Calculated properties

According to PET-MAD-S 1.6+D3(BJ) (machine-learned potential), wurtzite-derived orthorhombic zinc tin nitride (space group Pna2$_1$) has a unit cell volume of 213.2 Å³ and a number of formula units Z of 4.
According to rev-vdW-DF2, 1T''-vanadium ditelluride has a unit cell volume (Z = 6) of 435.5 Å³.
At the BLYP level, Li2MoO3(TeO3) (space group P21/c) shows a unit cell volume of 533.6 Å³ and a number of formula units Z of 4.
According to HSE, Mg$_2$LaHg$_2$ (space group Fmmm) has a unit cell volume of 511.1 Å³ and a number of atoms in the cell of 20.